Calculated properties

At the PBEsol level, CaMgGa3 (I-4m2, #119) (in the CaZnGa3 lattice) shows a lowest zone-centre optic mode frequency (negative when imaginary) of 91.78 cm^-1.

According to PBEsol, Nb5Pt (Cmmm, #65) has a lowest zone-centre optic mode frequency (negative when imaginary) of 95.49 cm^-1.

At the PET-OMAD-S (machine-learned potential) level, TaPt (Cmcm) (+3% biaxial strain in the (010) plane) shows a lowest zone-centre optic mode frequency (negative when imaginary) of 72.35 cm^-1.

At the LDA level, ordered Al0.5In0.25Ga0.25As0.25Sb0.75 (Amm2, #38) shows a lowest zone-centre optic mode frequency (negative when imaginary) of 31.57 cm^-1.

At the PET-OMAD-S (machine-learned potential) level, Zn2ZrN2 (P-3m1, #164) (in the Mg2ZrN2 lattice) shows a lowest zone-centre optic mode frequency (negative when imaginary) of -67.28 cm^-1.

At the PBEsol level, NiZnAs (F-43m, #216) shows a lowest zone-centre optic mode frequency (negative when imaginary) of 159.2 cm^-1, an electron-phonon coupling constant λ of 0.467 and an electron mean free path (EMFP) at 300 K of 7.734 nm.

At the PBEsol level, CuAgB2S2Se2 (C2, #5) (-0.8% biaxial strain parallel to (010)) shows a lowest zone-centre optic mode frequency (negative when imaginary) of 38.68 cm^-1, an average high-frequency dielectric constant of 9.296 and an isotropically averaged refractive index n(λ → ∞) of 3.049.

According to r²SCAN, lithium niobate-type MgTiO3 (uniaxially strained by -0.5% along [0001]) has a lowest zone-centre optic mode frequency (negative when imaginary) of 254.0 cm^-1, a lattice thermal conductivity (κ_xx + κ_yy + κ_zz)/3 at 300 K of 13.24 W/m-K, a lattice thermal conductivity perpendicular to the c axis at 300 K of 13.31 W/m-K, a κ_L along the c axis at 300 K of 13.09 W/m-K and a mean κ_lat of the monoisotopic crystal at T = 300 K of 13.40 W/m-K. Experiment gives unstrained MgTiO3 (R-3) a thermal conductivity of 6.7 W/(m K) (ceramic, 298 K, 1.7% porosity) and a thermal conductivity of 7.53 W/(m K) (commercial dielectric ceramic grade).

At the PET-MAD-S 1.6 (machine-learned potential) level, ordered MgSe0.5Te0.5 (P4/mmm, #123) shows a lowest zone-centre optic mode frequency (negative when imaginary) of -47.86 cm^-1.

At the HSE06 level, SrAgZnGa (R3m) shows a lowest zone-centre optic mode frequency (negative when imaginary) of 52.57 cm^-1.

According to HSE06, CrGa2 (P6/mmm, #191) has a lowest zone-centre optic mode frequency (negative when imaginary) of 32.38 cm^-1.

According to HSE06, ScPdSn (F-43m) has a lowest zone-centre optic mode frequency (negative when imaginary) of 147.5 cm^-1.

At the PET-OMat-S (machine-learned potential) level, SrCuGaN (P4/nmm, #129) shows a lowest zone-centre optic mode frequency (negative when imaginary) of 74.70 cm^-1.

At the PBEsol+D3(BJ) level, KInCl2 (R-3m, #166) (remark: doubtful: it relaxed to a cell whose proportions differ from the given one's by over 8%) shows a lowest zone-centre optic mode frequency (negative when imaginary) of -67.36 cm^-1.

According to HSE06, Sr2Cu (Pnnm, #58) has a lowest zone-centre optic mode frequency (negative when imaginary) of 36.50 cm^-1.

According to HSE06, CdSiN2 (I-42d, #122) (+2.4% (001) biaxial strain, out-of-plane dimension fixed) has a lowest zone-centre optic mode frequency (negative when imaginary) of 120.5 cm^-1.